DFT results

Calculations on InWO4 (space group No. 164) with PET-OMat-S (machine-learned potential) yield a cell volume (Z = 2) of 232.6 Å³ and a volume per atom of 19.38 Å³. With MS-PBEl, we obtain for Al2Ti (space group No. 65) a cell volume V of 191.6 Å³, a number of atoms in the cell of 12 and a volume per atom of 15.97 Å³. With r2SCAN, we obtain for In2Pd2Sc (space group No. 164) a unit cell volume of 99.51 Å³ and a number of formula units Z of 1. With r2SCAN, we obtain for ZrHf2BaN4 (space group No. 166) a cell volume (hexagonal axes, 24 atoms) of 326.9 Å³. Calculations on GaInN2 (space group No. 156) with PBEsol yield a unit-cell volume of 54.27 Å³ and a number of formula units Z of 1. Calculations on eitelite Na2MgC2O6 with optB88-vdW yield a unit cell volume (hexagonal axes) of 346.2 Å³ and a number of formula units Z of 3. Calculations on Nb3Ta2N5 (space group No. 166) with PET-OMat-S (machine-learned potential) yield a volume of the conventional unit cell (hexagonal axes) of 330.0 Å³ and a number of formula units Z of 3. Calculations on CuAgSrSi2 (space group No. 119) with r2SCAN yield a unit cell volume of 187.7 Å³, a number of formula units Z of 2 and a volume per atom of 18.77 Å³.